| compound | symmetry | functional | result |
|---|---|---|---|
| GaMg14Ca | Amm2 | r²SCAN | elastic tensor component C11 71.1 GPa; elastic tensor component C12 17.9 GPa; elastic tensor component C13 22.7 GPa; elastic tensor component C22 72.8 GPa; elastic tensor component C23 29.4 GPa; elastic tensor component C33 60.8 GPa |
| Ni3Te2Se4 | C2/m | r²SCAN | elastic tensor component C46 -7.1 GPa |
| IrLa3Ca | P-1 | r²SCAN | elastic tensor component C44 13.2 GPa; elastic tensor component C55 10.9 GPa; elastic tensor component C66 14.5 GPa; elastic tensor component C14 0.2 GPa; elastic tensor component C15 -3.0 GPa; elastic tensor component C16 0.2 GPa |
| Sc6CN2 | C2/m | r²SCAN | elastic tensor component C46 29.5 GPa |
| Pb3NiHo5 | P6_3/mcm | r²SCAN | elastic tensor component C11 131 GPa; elastic tensor component C12 49.4 GPa; elastic tensor component C13 38.2 GPa; elastic tensor component C33 88.6 GPa; elastic tensor component C44 35.8 GPa |
| SnTiZrO6 | P4_2nm | r²SCAN | elastic tensor component C11 271 GPa; elastic tensor component C12 184 GPa; elastic tensor component C13 156 GPa; elastic tensor component C33 450 GPa; elastic tensor component C44 102 GPa; elastic tensor component C66 211 GPa |
| benzene chromium tricarbonyl | P2_1/m | r²SCAN+rVV10 | elastic tensor component C44 2.0 GPa; elastic tensor component C55 8.2 GPa; elastic tensor component C66 8.0 GPa; elastic tensor component C15 5.9 GPa; elastic tensor component C25 -1.0 GPa; elastic tensor component C35 2.7 GPa |
| NbHf4ScSi4 | P4/m | r²SCAN | elastic tensor component C16 -4.4 GPa |